Simulation summary

formula	space group	method	result
SrIr₂As₂	I4/mmm	TPSS	unit cell volume 202.0 Å³; number of formula units Z 2; volume per atom 20.20 Å³
Ti3Mn2Hg	P4/mmm	r2SCAN	unit cell volume (Z = 1) 96.36 Å³